Calculated properties

We ran r2SCAN on Zn3MoO6 (R3) and found that its volume of the conventional unit cell (hexagonal axes) is 323.5 Å³ and its number of formula units Z is 3.

When Hg2Se (C2/c) is calculated with optB86b-vdW, the unit-cell volume is 325.1 Å³ and the number of atoms in the cell is 12.

When Si4GeC3 (P-43m) is calculated with PBEsol, the unit-cell volume (8 atoms) is 100.7 Å³.

When Y8FeSb3Te4 (R-3m) is calculated with PBEsol, the unit cell volume (hexagonal axes, Z = 3) is 1333 Å³.

We ran PBEsol on GeHf3C3Sn (R3m) and found that its unit cell volume (hexagonal axes) is 422.1 Å³, its number of atoms in the cell is 24 and its volume per atom is 17.59 Å³.

We ran HSE06 on Al2CO (P-4m2) and found that its unit cell volume is 44.19 Å³ and its number of atoms in the cell is 4.

We ran SevenNet-0 (machine-learned potential) on orthorhombic ZnGeN2 and found that its unit cell volume (Z = 4) is 187.9 Å³ and its volume per atom is 11.74 Å³.

We ran r²SCAN+U on V2F7 (C2/c) and found that its volume of the conventional unit cell (Z = 4) is 516.2 Å³.